DFT results

At the r2SCAN level, Sc2IrPt in No. 123 shows an unscreened Drude ħω_p of 5.99 eV, a lowest bare plasma energy over all polarisations of 5.12 eV, a lowest plasmon frequency of 12.51 eV, a plasmonic figure of merit −ε′/ε″ at 633 nm of 0.71, a solar absorptance of an opaque sample of 38 % and a luminous transmittance of a 10 nm thick film of 45 %.

At the r²SCAN+rVV10 level, KNa3Al4S6 in No. 12 shows a shear modulus G of 27 GPa and a Young's modulus of 65 GPa.

At the the study of a defect in DD-RSH-CAM (with r²SCAN+rVV10's lattice and size correction) level, the V_{Te} defect in Li2InGaTe4 in No. 82 shows a donor ionisation energy EC − ED calculated with DD-RSH-CAM of 1.94 eV, a defect acceptor ionization energy EA − EV from DD-RSH-CAM of 2.08 eV and a DD-RSH-CAM energy separation between the deepest anion vacancy level and the nearer band edge of 0.96 eV.

At the r²SCAN+rVV10 with HSE06 band edges level, the Sb_{Ge} defect in CuInGeSe4 in No. 82 (under the most favorable growth conditions for the defect) shows a formation energy with the Fermi level at midgap of 1.00 eV.